{"formula": "ZnGe(PO4)2", "sg": "C2/m", "xc": "HSE06", "cell volume V [Å³]": 264.7, "number of atoms in the cell": 24}
{"formula": "La2HfO5", "sg": "Pnma", "xc": "HSE06", "cell volume V [Å³]": 495.4, "number of atoms in the cell": 32}
{"formula": "WReS4", "sg": "Cm", "xc": "PBE+D3(BJ)", "cell volume V (Z = 2) [Å³]": 205.6}
{"formula": "CaSn", "sg": "Cmcm", "xc": "r2SCAN", "cell volume V [Å³]": 242.6, "number of atoms in the cell": 8, "volume per atom [Å³]": 30.32}
{"formula": "SrMgCuGa2", "sg": "Imm2", "xc": "r2SCAN", "cell volume V (Z = 2) [Å³]": 209.3}
{"formula": "V4O5F7", "sg": "P1", "xc": "r²SCAN+U", "cell volume V [Å³]": 199.7, "number of atoms in the cell": 16}
{"formula": "AgLiO", "sg": "P63/mmc", "xc": "SCAN", "cell volume V (Z = 2) [Å³]": 67.26}
{"formula": "Hf2CuAg3", "sg": "P4mm", "xc": "r2SCAN", "cell volume V [Å³]": 105.3, "number of formula units Z": 1, "volume per atom [Å³]": 17.55}
{"formula": "Ba2LuTaO6", "sg": "Fm-3m", "xc": "PET-OMAD-S (machine-learned potential)", "cell volume V [Å³]": 584.9, "number of atoms in the cell": 40}
{"formula": "Cd2In3Sn3O12", "sg": "I212121", "xc": "r2SCAN", "cell volume V [Å³]": 1062, "number of atoms in the cell": 80}
{"formula": "ZrTiGe2", "sg": "Pmmn", "xc": "MACE-MPA-0 (machine-learned potential)", "cell volume V [Å³]": 141.8, "number of formula units Z": 2}
{"formula": "VPdGa", "sg": "P63/mmc", "xc": "PET-OMat-S (machine-learned potential)", "remark": "not the ground state", "cell volume V (Z = 2) [Å³]": 88.12, "volume per atom [Å³]": 14.69}